DFT results

tetragonal Rh₈Hf in No. 139; DFT-r2SCAN; average Bader volume of Hf: 11.3 Å3; average Bader volume of Rh: 14.7 Å3